DFT results

r²SCAN gives ScNiRuP₂ [I-4m2] a ΔE_hull of 90 meV/atom, a cohesive energy per atom of 5.30 eV/atom, a Fermi-level density of states of 0.59 per eV per atom, an unrenormalized Sommerfeld coefficient γ0 of 6.90 mJ/(mol K²) and a density of 6.45 g/cm3.

r²SCAN gives CaBiO₂Cl [P2₁/m] a heat capacity at constant volume (50 K) of 29.5 J/(mol K), a heat capacity at constant volume (100 K) of 60.5 J/(mol K), a heat capacity at constant volume (200 K) of 93.5 J/(mol K), a heat capacity at constant volume (298 K) of 107.5 J/(mol K), a heat capacity at constant volume (600 K) of 119.5 J/(mol K) and a heat capacity at constant volume (1000 K) of 123.0 J/(mol K).

r²SCAN predicts that Ni₃PdIn₄ [Im-3m] has a mean linear thermal expansivity at room temperature of 18.46 ppm/°C, a Grüneisen parameter at room temperature of 2.920, a Cp at room temperature of 205.28 J/(mol K) and an absolute entropy at 298.15 K of 328.00 J/(mol K).

r²SCAN gives Mn₂CoPtN [P4/mmm] a ΔE_hull of 65 meV/atom, a cohesive energy per atom of 4.81 eV/atom, a Fermi-level density of states of 0.37 per eV per atom, an unrenormalized Sommerfeld coefficient γ0 of 4.35 mJ/(mol K²), a density of 10.46 g/cm3 and a formation enthalpy with spin-orbit coupling of -0.462 eV/atom.

r²SCAN gives D022 Pd₃In a S_vib(50 K) of 18.8 J/(mol K), a S_vib(100 K) of 58.8 J/(mol K), a S_vib(200 K) of 117.6 J/(mol K), a S_vib(298 K) of 155.2 J/(mol K), a S_vib(600 K) of 224.0 J/(mol K) and a S_vib(1000 K) of 274.4 J/(mol K).

r²SCAN gives Ag2ZnAl3 [P63/mmc] a ΔE_hull of 45 meV/atom, a cohesive energy per atom of 2.99 eV/atom, a Fermi-level density of states of 0.34 per eV per atom, an unrenormalized Sommerfeld coefficient γ0 of 4.74 mJ/(mol K²) and a density of 6.22 g/cm3.

r2SCAN+U predicts that Sr₄LaCo₅O₁₅ [C2] has a ΔE_hull of 46 meV/atom, a Fermi-level density of states of 0.13 per eV per atom, an unrenormalized Sommerfeld coefficient γ0 of 7.8 mJ/(mol K²) and a density of 5.94 g/cm3.

PET-OMat, harmonic, at constant volume, on a structure that the potential relaxed and DFT didn't gives MgFeGa [Cmcm] a MLIP harmonic CV(298 K) of 69.9 J/(mol K).

r²SCAN gives TiCu₃Al₂ [P6₃/mmc] a ΔE_hull of 43 meV/atom, a cohesive energy per atom of 4.20 eV/atom, a Fermi-level density of states of 0.50 per eV per atom, an unrenormalized Sommerfeld coefficient γ0 of 7.14 mJ/(mol K²) and a density of 6.00 g/cm3.

r2SCAN+rVV10 gives amorphous Si62N32H6 at 2.383 g/cm³ (remark: a learned potential made the glass) a phonon contribution to the entropy at room temperature of 1.70 k_B per atom and a vibrational zero-point energy of 95.0 meV/atom.

r2SCAN+U+rVV10 gives Tl₂NiI₄Br₂ [C2/m] a ΔE_hull of 79 meV/atom, a Fermi-level density of states of 0.03 per eV per atom, an unrenormalized Sommerfeld coefficient γ0 of 0.54 mJ/(mol K²), a density of 6.27 g/cm3 and a formation enthalpy with spin-orbit coupling of -0.433 eV/atom.

r²SCAN predicts that Pd5Au6Zn [Cmmm] has a ΔE_hull of 29 meV/atom, a cohesive energy per atom of 3.72 eV/atom, a Fermi-level density of states of 0.37 per eV per atom, an unrenormalized Sommerfeld coefficient γ0 of 10.6 mJ/(mol K²), a density of 15.34 g/cm3 and a formation enthalpy with spin-orbit coupling of -0.185 eV/atom.

r2SCAN+rVV10 gives ZrInBi [I4/mmm] a ΔE_hull of 94 meV/atom, a cohesive energy per atom of 4.04 eV/atom, a Fermi-level density of states of 0.25 per eV per atom, an unrenormalized Sommerfeld coefficient γ0 of 1.74 mJ/(mol K²), a density of 9.00 g/cm3 and a formation enthalpy with spin-orbit coupling of -0.284 eV/atom.

PBEsol+DMFT gives Mo₃InO₉ [P6mm] (+3.6% strain along the [0001] axis, no transverse cell relaxation) a Sommerfeld constant of 36.13 mJ/(mol K²).

PBEsol+DMFT predicts that Fe₂NiAl₃ [P4/mmm] (in the unit cell of Fe₂IrAl₃) has a Sommerfeld constant of 31.182 mJ/(mol K²).

r²SCAN predicts that TaZnAl [Imma] has a ΔE_hull of 10 meV/atom, a cohesive energy per atom of 4.67 eV/atom, a Fermi-level density of states of 0.10 per eV per atom, an unrenormalized Sommerfeld coefficient γ0 of 0.66 mJ/(mol K²), a density of 10.13 g/cm3 and a formation enthalpy with spin-orbit coupling of -0.334 eV/atom.

r²SCAN predicts that D019 MoCo₃ has a heat capacity at constant volume (50 K) of 12.8 J/(mol K), a heat capacity at constant volume (100 K) of 50.0 J/(mol K), a heat capacity at constant volume (200 K) of 82.4 J/(mol K), a heat capacity at constant volume (298 K) of 91.2 J/(mol K), a heat capacity at constant volume (600 K) of 97.6 J/(mol K) and a heat capacity at constant volume (1000 K) of 98.8 J/(mol K).

r²SCAN predicts that Ca8In2Al [Immm] has a ΔE_hull of 45 meV/atom, a cohesive energy per atom of 2.58 eV/atom, a Fermi-level density of states of 0.36 per eV per atom, an unrenormalized Sommerfeld coefficient γ0 of 9.3 mJ/(mol K²) and a density of 2.68 g/cm3.

r2SCAN+rVV10 gives Sr₆Bi₃O₂ [I4/mmm] a heat capacity at constant volume (50 K) of 126 J/(mol K), a heat capacity at constant volume (100 K) of 202 J/(mol K), a heat capacity at constant volume (200 K) of 250 J/(mol K), a heat capacity at constant volume (298 K) of 262 J/(mol K), a heat capacity at constant volume (600 K) of 272 J/(mol K) and a heat capacity at constant volume (1000 K) of 273 J/(mol K).

r2SCAN+rVV10 gives lithium hexachloroiridate(IV) (Li₂IrCl₆) [R-3] a ΔE_hull of 0.0 meV/atom, a cohesive energy per atom of 3.41 eV/atom, a Fermi-level density of states of 0.34 per eV per atom, an unrenormalized Sommerfeld coefficient γ0 of 7.20 mJ/(mol K²), a density of 3.77 g/cm3 and a formation enthalpy with spin-orbit coupling of -1.350 eV/atom.

r²SCAN predicts that TaNb₂Mn [P4/mmm] has a ΔE_hull of 119 meV/atom, a cohesive energy per atom of 5.96 eV/atom, a Fermi-level density of states of 1.06 per eV per atom, an unrenormalized Sommerfeld coefficient γ0 of 10.04 mJ/(mol K²), a density of 10.42 g/cm3 and a formation enthalpy with spin-orbit coupling of 0.051 eV/atom.

r2SCAN+rVV10 predicts that Ba₄SbOTe [Cmcm] has a ΔE_hull of 66 meV/atom, a cohesive energy per atom of 4.30 eV/atom, a Fermi-level density of states of 0.69 per eV per atom, an unrenormalized Sommerfeld coefficient γ0 of 11.41 mJ/(mol K²), a density of 5.43 g/cm3 and a formation enthalpy with spin-orbit coupling of -1.862 eV/atom.

r²SCAN predicts that Ca₃GaAlGe₂ [Imm2] has a ΔE_hull of 0.0 meV/atom, a cohesive energy per atom of 3.58 eV/atom, a Fermi-level density of states of 0.24 per eV per atom, an unrenormalized Sommerfeld coefficient γ0 of 3.99 mJ/(mol K²) and a density of 3.53 g/cm3.

r²SCAN predicts that PuCoGa [P-62m] has a ΔE_hull of 20 meV/atom, a cohesive energy per atom of 3.93 eV/atom, a Fermi-level density of states of 1.06 per eV per atom, an unrenormalized Sommerfeld coefficient γ0 of 7.47 mJ/(mol K²), a density of 11.93 g/cm3 and a formation enthalpy with spin-orbit coupling of -0.356 eV/atom.

r²SCAN predicts that MgFe₆Sn₆ [P6/mmm] has a ΔE_hull of 97 meV/atom, a cohesive energy per atom of 3.72 eV/atom, a Fermi-level density of states of 0.22 per eV per atom, an unrenormalized Sommerfeld coefficient γ0 of 6.6 mJ/(mol K²), a density of 7.97 g/cm3 and a formation enthalpy with spin-orbit coupling of 0.068 eV/atom.

r²SCAN gives Yb₅Fe₄Al₁₇Si₆ [P4/mmm] a ΔE_hull of 90 meV/atom, a cohesive energy per atom of 3.98 eV/atom, a Fermi-level density of states of 0.39 per eV per atom, an unrenormalized Sommerfeld coefficient γ0 of 29.8 mJ/(mol K²), a density of 5.49 g/cm3 and a formation enthalpy with spin-orbit coupling of -0.303 eV/atom.

PBEsol+DMFT predicts that Mn₂CrSi [I4/mmm] has a Sommerfeld constant of 48.88 mJ/(mol K²).

r²SCAN predicts that Y₂CoP [P2₁/m] has a ΔE_hull of 140 meV/atom, a cohesive energy per atom of 4.94 eV/atom, a Fermi-level density of states of 0.34 per eV per atom, an unrenormalized Sommerfeld coefficient γ0 of 3.24 mJ/(mol K²) and a density of 5.40 g/cm3.

r²SCAN gives AgScP2O7 [P21/c] a S_vib(50 K) of 25 J/(mol K), a S_vib(100 K) of 67 J/(mol K), a S_vib(200 K) of 146 J/(mol K), a S_vib(298 K) of 211 J/(mol K), a S_vib(600 K) of 360 J/(mol K) and a S_vib(1000 K) of 487 J/(mol K).

PBEsol gives RbO [Immm] a lowest zone-centre optic mode frequency (negative when imaginary) of 91.13 cm⁻¹, a mean linear thermal expansivity at room temperature of 28.37 ppm/°C, a Grüneisen parameter at room temperature of 1.445, a Cp at room temperature of 46.52 J/(mol K) and an absolute entropy at 298.15 K of 71.06 J/(mol K).

r²SCAN predicts that Sr2SiO3Cl2 [I4/m] has a S_vib(50 K) of 22.4 J/(mol K), a S_vib(100 K) of 69.6 J/(mol K), a S_vib(200 K) of 150.4 J/(mol K), a S_vib(298 K) of 210.4 J/(mol K), a S_vib(600 K) of 331.2 J/(mol K) and a S_vib(1000 K) of 428.0 J/(mol K).

a learned potential, quasi-harmonic to first order, at constant pressure, without any electrons' part, on a structure that the potential relaxed and DFT didn't predicts that BiScO₄ [Cmmm] has a MLIP-predicted specific heat at constant pressure at room temperature of 114.6 J/(mol K).